Computed values

According to r2SCAN, BaCoCu2Se4 (space group Ama2, no. 40) has a total magnetic moment per atom of 0.23 μB per atom.
At the r²SCAN+rVV10 level, Hf2Fe3Si (space group P63/mmc) shows a total magnetic moment per atom of 0.73 μB per atom.
At the r2SCAN level, NdCoGe (space group P4/nmm) (remark: 4f moments left out) shows a total magnetic moment per atom of 0.00 μB per atom.
According to r²SCAN+U, NiMnV2O7 (space group C2) has a total magnetic moment per atom of 0.00 μB per atom.
According to r²SCAN+rVV10, Li2Bi4Se7 (space group R-3m) has a total magnetic moment per atom of 0.00 μB per atom.
At the r²SCAN+U level, F12Fr2Mo3Tl (space group R-3m, no. 166) shows a total magnetic moment per atom of 0.17 μB per atom.
At the r2SCAN level, Nb8OTa (space group Immm, no. 71) shows a total magnetic moment per atom of 0.00 μB per atom.
According to r2SCAN, spinel cobalt(II) chromite (space group Fd-3m, no. 227) has a total magnetic moment per atom of 0.00 μB per atom. In experiments on it, the saturation moment per atom is 0.0257 μB (spinel, 4 K).
At the r2SCAN level, Gd2HfMgO6 (space group P2_1/c, no. 14) shows a total magnetic moment per atom of 0.00 μB per atom.
According to r2SCAN, Co5Fe2 (space group C2/m, no. 12) has a total magnetic moment per atom of 2.18 μB per atom.
According to r²SCAN+U, CuHfO3 (space group P2_1/c, no. 14) (remark: the magnetic order is undecided) has a total magnetic moment per atom of 0.20 μB per atom.
According to r2SCAN, Fe6Ni5Zn (space group Cmmm, no. 65) has a total magnetic moment per atom of 1.69 μB per atom.